Simulation summary

Task: estimate the r2SCAN+rVV10 result for Ba3MgTe2S3 (P63/m).
Answer: shear modulus 16 GPa and Young's modulus 41 GPa

Q: What does r2SCAN meta-GGA give for monoclinic FeU2S5 (#15)?
A: The shear modulus is 39.5 GPa, the Young's modulus is 103 GPa, the Poisson's ratio is 0.30, the crystallographic density D_x is 7.03 g/cm³, the inverse volume compressibility is 84.3 GPa and the universal elastic anisotropy index is 0.45.

Q: What does r2SCAN meta-GGA give for hexagonal CuAuAl2O4 (#187)?
A: The shear modulus is 82.2 GPa, the Young's modulus is 216 GPa, the Poisson's ratio is 0.31, the crystallographic density D_x is 7.46 g/cm³, the inverse volume compressibility is 187 GPa and the universal elastic anisotropy index is 2.6.

Q: What does r2SCAN meta-GGA give for triclinic Cs2Li2TiO4 (#2)?
A: The shear modulus is 18.9 GPa, the Young's modulus is 49.1 GPa, the Poisson's ratio is 0.30, the crystallographic density D_x is 4.24 g/cm³, the inverse volume compressibility is 37.6 GPa and the universal elastic anisotropy index is 2.0.

Task: estimate the r2SCAN meta-GGA result for rhombohedral Mg3Ni7B2 (#166).
Answer: shear modulus 70.3 GPa, Young's modulus 182 GPa, Poisson's ratio 0.29, crystallographic density D_x 6.02 g/cm³, inverse volume compressibility 146 GPa and universal elastic anisotropy index 0.21

Q: What does r2SCAN meta-GGA give for La3RhC4 (C2/m)?
A: The shear modulus is 30.6 GPa, the Young's modulus is 83.1 GPa, the Poisson's ratio is 0.36, the crystallographic density D_x is 6.60 g/cm³, the inverse volume compressibility is 95.4 GPa and the universal elastic anisotropy index is 7.3.

Q: What does r2SCAN+rVV10 give for monoclinic CaSc2Te4 (#10)?
A: The shear modulus is 26 GPa and the Young's modulus is 64 GPa.

Task: estimate the r2SCAN+rVV10 result for double perovskite Cs2NaErCl6.
Answer: shear modulus 14.7 GPa, Young's modulus 36.9 GPa, Poisson's ratio 0.26, crystallographic density D_x 3.74 g/cm³, inverse volume compressibility 25.1 GPa and universal elastic anisotropy index 0.31

Q: What does r2SCAN+rVV10 give for rhombohedral Y8GaP3Te4 (#166)?
A: The shear modulus is 47.6 GPa, the Young's modulus is 117 GPa, the Poisson's ratio is 0.23, the crystallographic density D_x is 5.49 g/cm³, the inverse volume compressibility is 73.4 GPa and the universal elastic anisotropy index is 0.78.

Q: What does r2SCAN meta-GGA give for monoclinic Ca2ZnSi (#11)?
A: The shear modulus is 33.2 GPa and the Young's modulus is 80 GPa.

Task: estimate the r2SCAN meta-GGA result for monoclinic SrPb3Dy2Ta2O12 (#4).
Answer: shear modulus 60 GPa and Young's modulus 153 GPa

Q: What does r2SCAN meta-GGA give for Y2ScS3 (P-3m1)?
A: The shear modulus is 51.1 GPa, the Young's modulus is 131 GPa, the Poisson's ratio is 0.28, the crystallographic density D_x is 4.42 g/cm³, the inverse volume compressibility is 101 GPa and the universal elastic anisotropy index is 2.2.

Task: estimate the r2SCAN meta-GGA result for trigonal PdHfF6 (#163).
Answer: shear modulus 21.5 GPa, Young's modulus 53.1 GPa, Poisson's ratio 0.23, crystallographic density D_x 5.74 g/cm³, inverse volume compressibility 31.1 GPa and universal elastic anisotropy index 1.9

Q: What does r2SCAN meta-GGA give for Ti2FeNiPt2Ga2 (P-4m2)?
A: The shear modulus is 45.0 GPa, the Young's modulus is 125 GPa, the Poisson's ratio is 0.39, the crystallographic density D_x is 11 g/cm³, the inverse volume compressibility is 188 GPa and the universal elastic anisotropy index is 4.1.

Task: estimate the r2SCAN meta-GGA result for monoclinic ScNb4C4 (#12).
Answer: shear modulus 148 GPa and Young's modulus 365 GPa

Task: estimate the r2SCAN meta-GGA result for triclinic Ce2Gd4NiO12 (#2).
Answer: shear modulus 71 GPa and Young's modulus 185 GPa

Task: estimate the r2SCAN meta-GGA result for hexagonal Zr6IrSb2 (#189).
Answer: shear modulus 67.8 GPa, Young's modulus 173 GPa, Poisson's ratio 0.27, crystallographic density D_x 8.30 g/cm³, inverse volume compressibility 126 GPa and universal elastic anisotropy index 0.11

Q: What does r2SCAN+rVV10 give for orthorhombic Rb6Sn2S7 (#19)?
A: The shear modulus is 9.0 GPa, the Young's modulus is 23.4 GPa, the Poisson's ratio is 0.30, the crystallographic density D_x is 3.30 g/cm³, the inverse volume compressibility is 19.6 GPa and the universal elastic anisotropy index is 0.42.
Measurements on Rb6Sn2S7 (orthorhombic) find a density of 3.18 g/cm³ (single crystal, calculated from X-ray cell).

Task: estimate the r2SCAN meta-GGA result for cubic W6AlGe (#200).
Answer: shear modulus 149 GPa, Young's modulus 379 GPa, Poisson's ratio 0.27, crystallographic density D_x 16.3 g/cm³, inverse volume compressibility 276 GPa and universal elastic anisotropy index 0.30

Q: What does r2SCAN meta-GGA give for Y2Pd3CuGe4 (P-4m2)?
A: The shear modulus is 31.5 GPa, the Young's modulus is 87.0 GPa, the Poisson's ratio is 0.38, the crystallographic density D_x is 7.85 g/cm³, the inverse volume compressibility is 121 GPa and the universal elastic anisotropy index is 0.53.

Task: estimate the r2SCAN+rVV10 result for monoclinic Sc4SbTe4 (#12).
Answer: shear modulus 35.0 GPa, Young's modulus 85.6 GPa, Poisson's ratio 0.22, crystallographic density D_x 5.44 g/cm³, inverse volume compressibility 51.3 GPa and universal elastic anisotropy index 0.44

Q: What does r2SCAN+U give for triclinic AgNiO(AsO4) (#2)?
A: The shear modulus is 43.3 GPa, the Young's modulus is 109 GPa, the Poisson's ratio is 0.26, the crystallographic density D_x is 5.56 g/cm³, the inverse volume compressibility is 66.0 GPa and the universal elastic anisotropy index is 1.2.

Task: estimate the r2SCAN meta-GGA result for monoclinic LiSmP4O12 (#15).
Answer: shear modulus 37.3 GPa, Young's modulus 92.7 GPa, Poisson's ratio 0.24, crystallographic density D_x 3.48 g/cm³, inverse volume compressibility 58.6 GPa and universal elastic anisotropy index 0.55

Task: estimate the r2SCAN meta-GGA result for Sr3Pt3Zn (Cmcm).
Answer: shear modulus 28.4 GPa, Young's modulus 74.5 GPa, Poisson's ratio 0.31, crystallographic density D_x 8.85 g/cm³, inverse volume compressibility 65.5 GPa and universal elastic anisotropy index 0.10

Q: What does r2SCAN+rVV10 give for orthorhombic BiSbSe3 (#62)?
A: The shear modulus is 10.5 GPa, the Young's modulus is 28.2 GPa, the Poisson's ratio is 0.34, the crystallographic density D_x is 6.35 g/cm³, the inverse volume compressibility is 27.4 GPa and the universal elastic anisotropy index is 2.2.

Task: estimate the r2SCAN meta-GGA result for tetragonal Hf2IrIn (#123).
Answer: shear modulus 71.4 GPa, Young's modulus 183 GPa, Poisson's ratio 0.28, crystallographic density D_x 14.2 g/cm³, inverse volume compressibility 140 GPa and universal elastic anisotropy index 0.08

Q: What does r2SCAN+rVV10 give for pyrophyllite dehydroxylate (Al2Si4O11)?
A: The shear modulus is 38 GPa and the Young's modulus is 93 GPa.

Task: estimate the DFT (PBEsol) result for rhombohedral Sn3B2S6 (#166).
Answer: shear modulus 15 GPa and Young's modulus 39 GPa

Q: What does r2SCAN meta-GGA give for trigonal MgSnF6 (#149)?
A: The shear modulus is 36.6 GPa, the Young's modulus is 89.3 GPa, the Poisson's ratio is 0.22, the crystallographic density D_x is 4.29 g/cm³, the inverse volume compressibility is 51.9 GPa and the universal elastic anisotropy index is 0.69.

Task: estimate the r2SCAN meta-GGA result for tetragonal RhZnSn (#129).
Answer: shear modulus 37.0 GPa, Young's modulus 102 GPa, Poisson's ratio 0.37, crystallographic density D_x 9.46 g/cm³, inverse volume compressibility 135 GPa and universal elastic anisotropy index 8.1

Task: estimate the r2SCAN meta-GGA result for hexagonal TmRhSn (#189).
Answer: shear modulus 48.0 GPa, Young's modulus 127 GPa, Poisson's ratio 0.33, crystallographic density D_x 10.7 g/cm³, inverse volume compressibility 120 GPa and universal elastic anisotropy index 0.52

Task: estimate the r2SCAN meta-GGA result for CsB7O10(OH)2 (C2/c).
Answer: shear modulus 15.7 GPa, Young's modulus 41.1 GPa, Poisson's ratio 0.31, crystallographic density D_x 2.58 g/cm³, inverse volume compressibility 33.6 GPa and universal elastic anisotropy index 4.3